First-principles data

| Crystal | Space group | Case | Functional | Remark | (+1/0) charge transition level above the VBM [eV] | (+1/0) charge transition level below the CBM [eV] |
|---|---|---|---|---|---|---|
| TlCuThSe<sub>3</sub> | Cmcm, no. 63 | Mg<sub>Cu</sub> | DD-RSH-CAM | further charges may be stable | 2.30 | 0.04 |
| a-Al<sub>0.25</sub>Si<sub>0.125</sub>O<sub>0.625</sub> | - | Cu<sub>Al</sub>, mean across sites | HSE | this method failed its lab check; a learned potential made the glass; HSE06 spreads holes too much in silica; the carrier often lies away from the defect | 0.56 | 5.17 |